DFT-r2SCAN run on Ir₂Te₃ in R-3c finished: interband ε2 (3 eV) = 16, interband ε2 (5 eV) = 7.7
DFT-r2SCAN run on CoCuS₄ in P2/m finished: interband ε2 (0.5 eV) = 25, interband ε2 (0.75 eV) = 18, interband ε2 (1 eV) = 13, interband ε2 (1.25 eV) = 8.9, interband ε2 (1.5 eV) = 4.9, interband ε2 (2 eV) = 4.2
DFT-r2SCAN run on GaYbLiF₆ in P-31c finished: interband ε2 (3 eV) = 0.13, interband ε2 (5 eV) = 0.07
r²SCAN+rVV10 run on La₄As₃Se in Pmmm finished: interband ε2 (3 eV) = 7.0, interband ε2 (5 eV) = 7.5
DFT-r2SCAN run on Pd₃Ca₂As₅ in Ibam finished: interband ε2 (3 eV) = 12, interband ε2 (5 eV) = 7.6
DFT-r2SCAN run on Ir₄YB₄ in P4₂/n finished: interband ε2 (0.5 eV) = 47, interband ε2 (0.75 eV) = 32, interband ε2 (1 eV) = 18, interband ε2 (1.25 eV) = 18, interband ε2 (1.5 eV) = 17, interband ε2 (2 eV) = 19
DFT-r2SCAN run on SnPd₆Sc in P4/mmm finished: interband ε2 (3 eV) = 15, interband ε2 (5 eV) = 7.0
DFT-r2SCAN run on Mg₇Ba₂ in R-3m finished: interband ε2 (3 eV) = 6.4, interband ε2 (5 eV) = 1.7
DFT-r2SCAN run on NbCoIrZn in F-43m finished: interband ε2 (0.5 eV) = 40, interband ε2 (0.75 eV) = 30, interband ε2 (1 eV) = 21, interband ε2 (1.25 eV) = 19, interband ε2 (1.5 eV) = 19, interband ε2 (2 eV) = 23
DFT-r2SCAN run on Pd₂AgTe₂ in C2/m finished: interband ε2 (3 eV) = 7.1, interband ε2 (5 eV) = 7.2
DFT-r2SCAN run on EuRu2Ge2 in I4/mmm finished: interband ε2 (0.5 eV) = 47, interband ε2 (0.75 eV) = 34, interband ε2 (1 eV) = 25, interband ε2 (1.25 eV) = 16, interband ε2 (1.5 eV) = 13, interband ε2 (2 eV) = 15
DFT-r2SCAN run on Sn₅La₂ in Cmmm finished: interband ε2 (0.5 eV) = 121, interband ε2 (0.75 eV) = 66, interband ε2 (1 eV) = 51, interband ε2 (1.25 eV) = 39, interband ε2 (1.5 eV) = 29, interband ε2 (2 eV) = 22
DFT-r2SCAN run on Pd₈GeBi₂ in Immm finished: interband ε2 (0.5 eV) = 62, interband ε2 (0.75 eV) = 41, interband ε2 (1 eV) = 35, interband ε2 (1.25 eV) = 28, interband ε2 (1.5 eV) = 23, interband ε2 (2 eV) = 16
DFT-r2SCAN run on NiSmSb₂ in P4/nmm finished: interband ε2 (3 eV) = 10, interband ε2 (5 eV) = 9.1
DFT-r2SCAN run on Pt2RhGe in P4/mmm finished: interband ε2 (3 eV) = 26, interband ε2 (5 eV) = 8.2
DFT-r2SCAN run on InMgCa₂ in Fm-3m finished: interband ε2 (3 eV) = 6.5, interband ε2 (5 eV) = 2.2